Task: estimate the r2SCAN with HSE06 band edges result for a substitutional Cl impurity at the O site (ClO) in Nb2SrO4 (space group Pbcm, #57) (site 4d at 0.49 0.65 0.25, in the growth that favours it most) (remark: further charges may be stable).
Answer: formation energy at the VBM for charge state +1 2.13 eV, formation energy at the VBM for charge state 0 2.65 eV and formation energy at the VBM for charge state -1 3.53 eV

Task: estimate the DFT (r2SCAN) result for Rh3Ni2 (space group C2/m, #12).
Answer: average volume per atom 12.7 Å³ per atom

Task: estimate the MACE-MPA-0 (machine-learned potential) result for a (110)-oriented surface of BiPdYb (space group F-43m, #216) (7.0 Å film).
Answer: specific surface energy 0.83 J m⁻²

Task: estimate the DFT (r2SCAN) result for IrPtSn2 (space group P-3m1).
Answer: spectral width of the indefinite-permittivity range 0.00 eV and average interband contribution to Im(ε) in the 800–2500 nm range 11